SevenNet-l3i5 (machine-learned potential) predicts that CsRbK₂Ca₄P₄ in I4mm has a bulk elastic modulus of 21 GPa. r2SCAN+U+rVV10 shifted to the HSE06 gap gives FeMoCl₆ in P3̄1c a calculated energy difference ΔE (absorption onset minus band gap) of 0.05 eV, a direct optical absorption onset E_onset at 10 μm⁻¹ of 1.96 eV, an α_direct at λ = 589 nm of 12 per μm and an ideal solar conversion efficiency of a 0.5 micron thick PV cell without phonon-assisted absorption of 24.0 %. r2SCAN+U predicts that CuCoF₇ in Imma has a m*_DOS (electrons) of 2.9 m0, a conduction-band effective DOS at 300 K of 1.2e+20 cm^-3, a CB1–CB2 separation within the CBM spin channel of 0.39 eV, a mh* of 6.0 m0, a mh* (DOS) of 9.0 m0 and an effective density of states in the valence band at 300 K of 6.7e+20 cm^-3. r2SCAN+rVV10 gives Ba₂BS₆ in P2₁/c a mean Bader charge on barium atoms of 1.52 e, a mean Bader charge on boron atoms of 1.73 e and a mean Bader charge on sulfur atoms of -0.79 e. PBEsol+DMFT gives an indium-for-magnesium substitution (InMg) in antiperovskite MgCo₃C (In doping level: 25%) a maximum PM-phase persistent d-shell moment of 0.365 Bohr magnetons and a max. instantaneous d moment of 1.444 Bohr magnetons. r2SCAN+rVV10 gives cubic V₃Sn(100) covered by orthorhombic BaPd(010) a work of separation W_sep of 1.48 J/m^2, a minimum atom–atom distance between film and substrate of 2.56 angstrom and a ΔΦ (BaPd relative to V₃Sn) of -2.39 eV. r²SCAN gives Y₄PtZn in F4̄3m an electron population outside the atomic regions per formula unit of 0.32. r²SCAN gives PaReN₃ in Pnma a maximum local magnetic moment of 0.51 Bohr magnetons, a net magnetization of 0.00 T, a magnitude of the spin polarisation P at the Fermi energy of 0.00 % and a magnetic energy difference ΔE = E_other − EFM (lowest-energy other order) of -30.5 meV per magnetic atom. r²SCAN gives YbSi2 in I41/amd a width of the hyperbolic region of 0.00 eV and an absorptive part ε2 of the interband dielectric function averaged from 800 to 2500 nm of 43. r²SCAN predicts that CaNiGeH in P4/nmm has a resistivity ρ at 300 K of 26 μΩ cm. r2SCAN+U gives weberite-type Ba₂U₂O₇ an RMS atomic displacement (O, a axis, 298 K) of 0.096 angstrom, an RMS atomic displacement (O, b axis, 298 K) of 0.108 angstrom and a r.m.s. amplitude of thermal vibration of O along the c-axis at T = 298 K of 0.106 angstrom. r²SCAN predicts that Au2AgCu2Zn2 in C2/m has an a of 9.273 angstrom, a unit-cell parameter b of 3.062 angstrom, a lattice parameter c of 7.238 angstrom, a density of 12.30 g/cm^3, a mean NN distance of 2.592 angstrom and a β (conventional cell) of 93.29 degrees. r²SCAN predicts that YRhIn₂ in Cmcm (+1.6% (100) biaxial strain, out-of-plane dimension fixed) has a mean NN distance of 2.812 angstrom, a min. Y–1NN distance of 2.932 angstrom and a first-shell Y bond distance (max.) of 3.483 angstrom. r2SCAN+U+rVV10 predicts that Li2MoCl6 in R-3 has a local magnetic moment on Mo of 1.46 Bohr magnetons. r2SCAN+U shifted to the HSE06 gap predicts that Cd2NiTeO6 in P21/c has a long-wavelength index of refraction of 2.05, a high-frequency dielectric constant ε∞ of 4.21, a 589 nm refractive index of 2.10, a birefringence in the long-wavelength limit of 0.011, a birefringence Δn at 589 nm of 0.010 and an Abbe number Vd of 27. r2SCAN with HSE06 band edges gives a fluorine-for-oxygen substitution (FO) in BaCl₂·H₂O in Pnma (in the growth limit that most favours this defect) a formation energy (charge +1, Fermi level at VBM) of -0.47 eV and a formation energy (charge -1, Fermi level at VBM) of 5.31 eV. r2SCAN+U gives α-BaV₂(P₂O₇)₂ a B/G of 1.29, a vl of 5.77 km s⁻¹, a transverse wave speed cT of 3.56 km s⁻¹, a Debye sound velocity vD of 3.93 km s⁻¹, a Debye temperature TD of 503 K and a κph,min of 1.3 W/(m K). r²SCAN gives La₆Ru₃Au in P2₁/m a 5d orbital population per La atom (occupied states) of 2.1, a lanthanum 5d band centre (filled states only, Fermi level at zero) of -1.81 eV, a 4f orbital population per La atom (occupied states) of 0.2, a lanthanum 4f band centre (filled states only, Fermi level at zero) of -1.69 eV, a 4d orbital population per Ru atom (occupied states) of 7.5 and a ruthenium 4d band centre (filled states only, Fermi level at zero) of -1.90 eV. DD-r2SCANH with spin-orbit coupling gives Sr₄HfO₆ in R3̄c a calculated E_gap of 6.6 eV. r²SCAN predicts that LuIn₃ in Pm3̄m has a 5d orbital population per Lu atom (occupied states) of 2.4, a lutetium 5d band centre (filled states only, Fermi level at zero) of -2.43 eV, a 4f orbital population per Lu atom (occupied states) of 14, a lutetium 4f band centre (filled states only, Fermi level at zero) of -5.51 eV, a 5s orbital population per In atom (occupied states) of 1.1 and an indium 5s band centre (filled states only, Fermi level at zero) of -5.60 eV. rSCAN predicts that NaHg in R3̄m (remark: doubtful: it includes the strain energy of another functional's geometry) has an E_form of -0.2 eV/atom. When NaHg (phase not stated) is measured, the formation enthalpy is -11.3 kcal/mol (298 K). r2SCAN+rVV10 with HSE06 band edges predicts that Ti vacancy in TiS2 in R-3m (remark: further charges may be stable) has an E(2+/0) - E_VBM of 0.06 eV, an E_CBM - E(2+/0) of 0.59 eV, an E(0/2−) - E_VBM of 0.43 eV, an E_CBM - E(0/2−) of 0.23 eV, an E(2−/4−) - E_VBM of 0.56 eV and an E_CBM - E(2−/4−) of 0.10 eV. r²SCAN gives ZrSnTe₄ in P2/m a magnetic moment per atom of 0.0 μB/atom. r2SCAN and r2SCAN+rVV10 gives Mg₄Se₃S in R3m a high-frequency dielectric constant ε∞ of 4.14, a lattice contribution to the static dielectric constant of 2.41, a refractive index (RI) of 2.03, a birefringence δ of 0.004, a R (below Eg) of 0.116 and an electronic polarizability of 24.5 Å³ per formula unit.